| Formula | Space group | Theory | Result |
|---|---|---|---|
| ordered Ta0.5Nb0.5C | P-3m1 | DFT-PBEsol | volume of the unit cell (12 atoms) 131.8 Å³ |
| ordered Zr0.2Ti0.8C | C2/m | DFT (r2SCAN) | volume of the unit cell (20 atoms) 215.2 Å³; volume per atom 10.76 Å³ |
| LaNiGeH | Cc | DFT (r2SCAN) | volume of the unit cell 261.3 Å³; number of formula units Z 4; volume per atom 16.33 Å³ |
| Zr(BH4)2F2 | Fmm2 | r2SCAN+rVV10 | volume of the unit cell (Z = 4) 487.2 Å³ |